Simulation summary

NbWRu2Ni4Si10 (C2, #5) was studied in MACE-MPA-0 (machine-learned potential), where its lowest optical-branch frequency at the BZ center (negative for an imaginary mode) equals 69.09 cm-1.
Within r2SCAN+SOC, Fe2CoSi (Pmmm, #47) is found to have a Co orbital magnetic moment (spin quantization axis along b) of 0.047 μ_B and an orbital moment per Co atom (M ∥ c) of 0.030 μ_B.
Within r2SCAN, Hf2MnRh (Fm-3m) is found to have an interband part of Im ε(ω) at a photon energy of 0.5 eV of 62, an interband part of Im ε(ω) at a photon energy of 0.75 eV of 41, an interband part of Im ε(ω) at a photon energy of 1 eV of 33, an interband part of Im ε(ω) at a photon energy of 1.25 eV of 34, an interband part of Im ε(ω) at a photon energy of 1.5 eV of 30 and an interband part of Im ε(ω) at a photon energy of 2 eV of 24.
Within r2SCAN, Hf2Zr6Ta2O21 (Ima2) is found to have a crystallographic density D_x of 7.85 g/cc, a ΔE vs. competing phases of 13 meV atom⁻¹ and a cohesive energy (E_coh) of 7.54 eV per atom.
C14H14ClNO5 (P2_1, #4) was studied in r2SCAN+rVV10, where its shortest H–O bond length equals 0.97 Å, its shortest C–H bond length equals 1.08 Å, its shortest C–O bond length equals 1.21 Å, its shortest O–N bond length equals 1.22 Å, its first-neighbor distance r(C–C) equals 1.38 Å and its shortest C–Cl bond length equals 1.74 Å.
trigonal Te (P3121) was studied in r2SCAN+SOC (remark: The undoped crystal's own electrons and holes change the coefficient by 10 μV/K or more up to 10¹⁸ per cm³ at 300 K, up to 10¹⁹ at 600 K and up to 10²⁰ at 900 K, and the second set's often at heavier doping and lower temperature too. Those values hang on the gap, and on giving electrons and holes the same relaxation time. r2SCAN usually makes a gap too narrow. HSE06 gives these bands a gap of 0.37 eV), where its relaxation-time-normalized electrical conductivity of the undoped crystal at room temperature equals 0.046 ×10¹⁸ per Ω m s, its relaxation-time-normalized electrical conductivity of the undoped crystal at 600 K equals 0.62 ×10¹⁸ per Ω m s and its relaxation-time-normalized electrical conductivity of the undoped crystal at 900 K equals 2.8 ×10¹⁸ per Ω m s.
K2TiI4Cl2 (C2/m) was studied in r2SCAN+rVV10, where its m*_DOS (electrons) equals 3.4 mₑ, its N_c at room temperature equals 1.6e+20 cm^-3, its energy offset of the second conduction band from the first equals 0.17 eV, its m_h* equals 0.86 mₑ, its effective hole mass for density of states calculations equals 1.3 mₑ and its effective density of states for holes at room temperature equals 3.9e+19 cm^-3.
La2RhTl8 (P4/mmm, #123) was studied in r2SCAN, where its width of the photon-energy range with hyperbolic dispersion equals 0.00 eV and its mean interband ε″ (800–2500 nm) equals 57.
Cu5Ga3 (Cmcm, #63) was studied in r2SCAN, where its bare intraband plasma frequency ħω_p equals 7.02 eV, its smallest principal Drude plasma energy ħω_p equals 6.21 eV, its energy of the lowest-lying plasmon equals 14.41 eV, its negative of the ratio of the real to the imaginary part of the permittivity at 633 nm equals 0.62, its percentage of solar radiation absorbed by an opaque slab equals 27 % and its visible light transmittance of a 10 nm film equals 18 %.
Within r2SCAN+SOC, orthorhombic SiAs2 (Pbam) (remark: The undoped crystal's own electrons and holes change the coefficient by 10 μV/K or more up to 10¹⁸ per cm³ at 900 K, and the second set's often at heavier doping and lower temperature too. Those values hang on the gap, and on giving electrons and holes the same relaxation time. r2SCAN usually makes a gap too narrow. HSE06 gives these bands a gap of 1.50 eV) is found to have an intrinsic electrical conductivity in the a direction divided by the relaxation time at 600 K of 5.5e-05 ×10¹⁸ per Ω m s, an intrinsic electrical conductivity in the a direction divided by the relaxation time at 900 K of 0.0045 ×10¹⁸ per Ω m s, an intrinsic b-axis conductivity normalised by the relaxation time τ at 600 K of 2.9e-05 ×10¹⁸ per Ω m s, an intrinsic b-axis conductivity normalised by the relaxation time τ at 900 K of 0.0027 ×10¹⁸ per Ω m s, a ratio of c-axis electrical conductivity to relaxation time at 600 K without doping of 0.00011 ×10¹⁸ per Ω m s and a ratio of c-axis electrical conductivity to relaxation time at 900 K without doping of 0.0098 ×10¹⁸ per Ω m s.
W_i migration in BAs (boron arsenide) (zinc-blende, charge state 0) was studied in HSE06 (remark: In r2SCAN the search met a form with two or more host atoms on other elements' sites, 2.8 eV under the path's top; r2SCAN's value in the smaller cell, where this and the later corrections are taken, differs from the larger cell's by 0.29 eV; this method missed its lab check), where its E_m (3D) equals 3.49 eV.
YIr3P2 (C2/m) was studied in r2SCAN, where its mean interband ε″ (800–2500 nm) equals 18.
Hg3BeS4 (I-42m, #121) was studied in r2SCAN (remark: without LO-TO splitting), where its maximum zone-center phonon frequency (no LO-TO splitting) equals 489 cm-1.
Within r2SCAN0, α-potassium bifluoride (I4/mcm, #140) is found to have a formation energy from the elements of -2.47 eV per atom. In the lab, KHF2 (I4/mcm) shows a formation enthalpy of -221.72 kcal/mol (α, 298 K).
Within r2SCAN, Hf4SiAs (P4/mcc, #124) is found to have a first-neighbor distance r(As–As) of 2.65 Å, a first-neighbor distance r(Si–Si) of 2.65 Å and a shortest Hf–Si bond length of 2.76 Å.
MnTiSe3 (P2_1/m, #11) was studied in r2SCAN+rVV10, where its magnon bandwidth equals 15 meV.
Within r2SCAN, crystalline HfMoN2 on amorphous Al2O3 with 7 O/nm² between them (remark: a learned potential made the glass; this method failed its lab check) is found to have an effective workfunction Φ_eff of 5.661 eV.
CsRuSe2 (C2/c, #15) was studied in r2SCAN+rVV10, where its occupation n_5p per Cs atom equals 6.0, its centre of gravity of the occupied Cs 5p states with respect to the top of the valence band equals -8.94 eV, its occupation n_4d per Ru atom equals 7.0, its centre of gravity of the occupied Ru 4d states with respect to the top of the valence band equals -3.03 eV, its occupation n_4p per Se atom equals 4.5 and its centre of gravity of the occupied Se 4p states with respect to the top of the valence band equals -3.34 eV.
Sc2NiAs (Amm2, #38) was studied in r2SCAN, where its net spin moment equals 0.00 μB/atom.
Within r2SCAN with HSE06 band edges, a N substitutional on O (N_O) in ScAlTeO6 (P-31c, #163) is found to have an emission bandwidth at room temperature for hole capture by a center of charge -1 of 0.69 eV.
Within r2SCAN+rVV10 and r2SCAN, KYGeS4 (P21) is found to have an elastic constant C46 of 0.4 GPa.
Hf4CuGe (I422, #97) was studied in r2SCAN, where its G-modulus equals 47.0 GPa, its modulus of elasticity in tension equals 126 GPa, its Poisson coefficient equals 0.34, its crystallographic density D_x equals 12.4 g/cc, its bulk modulus (K) equals 132 GPa and its universal elastic anisotropy (A_U) equals 0.67.
Within r2SCAN, Ba6Zn5In (Cmmm, #65) is found to have a wavelength of the reflectance dip of 700 nm and a reflectance R(λ_dip) of 55 %.
Within r2SCAN, ScCoGa4 (Cmcm) is found to have an intensity reflection coefficient at 450 nm of 60 %, an intensity reflection coefficient at 550 nm of 58 %, an intensity reflection coefficient at 633 nm of 58 % and an intensity reflection coefficient at 650 nm of 58 %.
FePuF6 (P-1) was studied in r2SCAN+U, where its E_hull equals 81 meV atom⁻¹ and its crystallographic density D_x equals 6.19 g/cc.
C12H13NO3RuSi (P-1) was studied in r2SCAN+rVV10, where its hole effective mass at 3 degrees from the crystallographic c direction equals 5.7 mₑ, its effective mass of holes in a direction inclined at 23° to [11−1] equals 28 mₑ and its effective mass of holes in a direction inclined at 20° to [1−10] equals 46 mₑ.
F on Se's site in InSiSe3 (P-31m) (in the growth that favours it most) was studied in r2SCAN+rVV10 with HSE06 band edges, where its formation energy in the +1 charge state with the Fermi level at the valence band maximum equals -0.16 eV and its formation energy in the -1 charge state with the Fermi level at the valence band maximum equals 2.80 eV.
MgMnTeO6 (P-31c, #163) was studied in r2SCAN+U, where its V_zz(Mg) equals -0.13 ×10²¹ V/m², its Mg quadrupolar asymmetry parameter η_Q equals 0.01, its Mg NQCC (absolute value) equals 0.626 MHz, its highest Mg NQR frequency equals 0.188 MHz, its V_zz(Mn) equals 0.59 ×10²¹ V/m² and its Mn quadrupolar asymmetry parameter η_Q equals 0.02.
BaGa2Te4 (P4/nbm, #125) was studied in r2SCAN+rVV10, where its one-dimensional r.m.s. amplitude of vibration of barium atoms at 0 K equals 0.044 Å, its one-dimensional r.m.s. amplitude of vibration of gallium atoms at 0 K equals 0.046 Å and its one-dimensional r.m.s. amplitude of vibration of tellurium atoms at 0 K equals 0.042 Å.
Within MS1, a (10-10)-oriented Mg3Ir2RhGa3 surface (P-62m, #189) (12.6 Å film) is found to have a density of states within about 0.2 eV of the Fermi energy of 0.381 states/eV per atom.
KMo2(P2O7)2 (P-1, #2) was studied in r2SCAN+U, where its theoretical E_g equals 0.88 eV.
the amorphous HfO2/Ni3Cd interface was studied in r2SCAN with HSE06 band edges (remark: a learned potential made the glass; doubtful), where its Schottky barrier Φ_p equals 3.907 eV.